1. C10H16Li4N2O10 (P-1, #2): r²SCAN+rVV10 (remark: without LO-TO splitting) highest Γ-point phonon frequency 3715 cm^-1
2. IrSi2 (I4/mcm, #140): LDA (remark: without LO-TO splitting) highest Γ-point phonon frequency 485 cm^-1
3. CaCuMg30O32 (P4/mmm, #123): r2SCAN (remark: without LO-TO splitting) highest Γ-point phonon frequency 647 cm^-1
4. MgPb2ZnTe4 (R3m, #160): r2SCAN (remark: without LO-TO splitting) highest Γ-point phonon frequency 259 cm^-1